First-principles data

Q: What does r2SCAN give for CoPtAl2 in Pmc21?
A: The unit cell volume is 108.2 Å³ and the number of atoms in the cell is 8.

Task: estimate the r2SCAN+D3(BJ)-ATM result for CsInRuH6 in P312.
Answer: unit cell volume (Z = 1) 129.3 Å³ and volume per atom 14.37 Å³

Task: estimate the r2SCAN+U result for the nickel niobium oxide NiNbO4 in I4_1md.
Answer: unit cell volume 257.3 Å³, number of formula units Z 4 and volume per atom 10.72 Å³

Q: What does r2SCAN+U give for the calcium nickel scandium oxide CaNiScO4 in P2_1/c?
A: The unit cell volume is 316.4 Å³ and the number of atoms in the cell is 28.

Q: What does LC-ωPBE give for sodium diselenide (NaSe) in C2/m?
A: The unit cell volume is 191.0 Å³ and the number of atoms in the cell is 8.

Q: What does PBEsol give for AgCuZnSiTe2Se2 in P1?
A: The unit cell volume is 197.1 Å³, the number of atoms in the cell is 8 and the volume per atom is 24.64 Å³.

Task: estimate the MACE-MPA-0 (machine-learned potential) result for the zirconium aluminum oxide Zr2AlO5 in Cmcm.
Answer: unit cell volume (Z = 4) 412.0 Å³ and volume per atom 12.87 Å³

Q: What does PET-OMAD-S (machine-learned potential) give for Cu2Ti4SbP5 in Fmm2?
A: The unit cell volume (48 atoms) is 710.4 Å³.